| crystal | symmetry | functional | cell volume [Å³] | number of atoms in the cell |
|---|---|---|---|---|
| K₃BAs₂ | #15 | vdW-DF | 783.2 | 24 |